{"formula": "FeCaNaF6", "sg": "P312", "xc": "r²SCAN+U", "remark": "the magnetic order is undecided", "total magnetic moment [μB per formula unit]": 0.00}
{"formula": "Ba3PI3", "sg": "R3m", "xc": "r²SCAN+rVV10", "total magnetic moment [μB per formula unit]": 0.00}
{"formula": "half-Heusler MnNiSb", "sg": "F-43m", "xc": "PBE", "total magnetic moment [μB per formula unit]": 4.00}
{"formula": "Os3B", "sg": "R-3c", "xc": "r2SCAN", "total magnetic moment [μB per formula unit]": 0.00}
{"formula": "Sc4SeS4", "sg": "C2/m", "xc": "r2SCAN", "total magnetic moment [μB per formula unit]": 0.00}
{"formula": "ferric oxychloride", "sg": "P-3m1", "xc": "r²SCAN+rVV10", "total magnetic moment [μB per formula unit]": 0.00}
{"formula": "Fe4VHf3", "sg": "P4/mmm", "xc": "LDA", "total magnetic moment [μB per formula unit]": 0.60}
{"formula": "Sc4Ir3Hg2", "sg": "R-3m", "xc": "r2SCAN", "total magnetic moment [μB per formula unit]": 0.00}